DFT results

At the r2SCAN+rVV10 shifted to the HSE06 gap level, monoclinic Rb3TiBr7 (#8) shows a calculated onset above band gap of 0.02 eV, an onset of direct absorption at 10 per μm of 2.68 eV, a direct absorption at 589 nm of 0.00 per μm and an efficiency of an ideal solar cell 0.5 μm thick by direct absorption of 10.2 %.
At the r2SCAN shifted to the HSE06 gap level, WCr2Si6 (C222) shows a calculated onset above band gap of 0.42 eV, an onset of direct absorption at 10 per μm of 1.75 eV, a direct absorption at 589 nm of 21 per μm and an efficiency of an ideal solar cell 0.5 μm thick by direct absorption of 22.1 %.
At the r2SCAN shifted to the HSE06 gap level, orthorhombic Ag3VS4 (#31) shows a calculated onset above band gap of 0.37 eV, an onset of direct absorption at 10 per μm of 1.89 eV, a direct absorption at 589 nm of 29 per μm and an efficiency of an ideal solar cell 0.5 μm thick by direct absorption of 20.9 %.
According to r2SCAN+U shifted to the HSE06 gap, monoclinic K2CuUCl8 (#10) has a calculated onset above band gap of 0.01 eV and an onset of direct absorption at 10 per μm of 1.19 eV.
At the r2SCAN+rVV10 shifted to the HSE06 gap level, orthorhombic PtPTe (#60) shows a calculated onset above band gap of 0.29 eV, an onset of direct absorption at 10 per μm of 2.27 eV, a direct absorption at 589 nm of 1.8 per μm and an efficiency of an ideal solar cell 0.5 μm thick by direct absorption of 18.8 %.
According to r2SCAN+rVV10 shifted to the HSE06 gap, tetragonal MgCdSe2 (#122) has a calculated onset above band gap of 0.03 eV, an onset of direct absorption at 10 per μm of 3.68 eV, a direct absorption at 589 nm of 0.00 per μm and an efficiency of an ideal solar cell 0.5 μm thick by direct absorption of 10.5 %.
According to r2SCAN+U shifted to the HSE06 gap, triclinic CaFeF6 (#2) has a calculated onset above band gap of 0.10 eV, an onset of direct absorption at 10 per μm of 3.79 eV, a direct absorption at 589 nm of 0.00 per μm and an efficiency of an ideal solar cell 0.5 μm thick by direct absorption of 7.0 %.
According to r2SCAN+rVV10 shifted to the HSE06 gap, monoclinic Rb2TbSbTe4 (#10) (remark: 4f levels left out) has a calculated onset above band gap of 0.19 eV, an onset of direct absorption at 10 per μm of 2.24 eV, a direct absorption at 589 nm of 2.1 per μm and an efficiency of an ideal solar cell 0.5 μm thick by direct absorption of 22.0 %.
According to r2SCAN shifted to the HSE06 gap, monoclinic In3NpF7 (#8) has a calculated onset above band gap of 0.05 eV, an onset of direct absorption at 10 per μm of 4.34 eV, a direct absorption at 589 nm of 0.00 per μm and an efficiency of an ideal solar cell 0.5 μm thick by direct absorption of 8.7 %.
According to r2SCAN+rVV10 shifted to the HSE06 gap, monoclinic Tl2PaNp2Se6 (#12) has a calculated onset above band gap of 0.13 eV, an onset of direct absorption at 10 per μm of 2.75 eV, a direct absorption at 589 nm of 3.0 per μm and an efficiency of an ideal solar cell 0.5 μm thick by direct absorption of 18.3 %.
According to r2SCAN+rVV10 shifted to the HSE06 gap, PdNpBr6 (C2/m) has a calculated onset above band gap of 0.22 eV, an onset of direct absorption at 10 per μm of 2.63 eV, a direct absorption at 589 nm of 0.00 per μm and an efficiency of an ideal solar cell 0.5 μm thick by direct absorption of 14.0 %.
At the r2SCAN shifted to the HSE06 gap+SOC level, trigonal BiInS2 (#156) shows a calculated onset above band gap of 0.00 eV, an onset of direct absorption at 10 per μm of 1.64 eV, a direct absorption at 589 nm of 29 per μm and an efficiency of an ideal solar cell 0.5 μm thick by direct absorption of 31.5 %.
At the r2SCAN shifted to the HSE06 gap level, monoclinic BiMnS2Br (#12) shows a calculated onset above band gap of 0.33 eV, an onset of direct absorption at 10 per μm of 3.12 eV, a direct absorption at 589 nm of 0.00 per μm and an efficiency of an ideal solar cell 0.5 μm thick by direct absorption of 6.4 %.
At the r2SCAN shifted to the HSE06 gap+SOC level, Na2AgBi (Cmcm) shows a calculated onset above band gap of 0.17 eV, an onset of direct absorption at 10 per μm of 1.27 eV, a direct absorption at 589 nm of 47 per μm and an efficiency of an ideal solar cell 0.5 μm thick by direct absorption of 18.8 %.
According to r2SCAN+U shifted to the HSE06 gap, CaV2O4 (R3m) has a calculated onset above band gap of 0.15 eV, an onset of direct absorption at 10 per μm of 3.42 eV, a direct absorption at 589 nm of 0.00 per μm and an efficiency of an ideal solar cell 0.5 μm thick by direct absorption of 6.9 %.
At the r2SCAN shifted to the HSE06 gap level, Ru4O3F9 (P1) shows a calculated onset above band gap of 0.02 eV, an onset of direct absorption at 10 per μm of 1.57 eV, a direct absorption at 589 nm of 45 per μm and an efficiency of an ideal solar cell 0.5 μm thick by direct absorption of 32.9 %.